- Ba₄AgAs [R3̄m, rhombohedral]: r²SCAN+rVV10 bulk modulus 13 GPa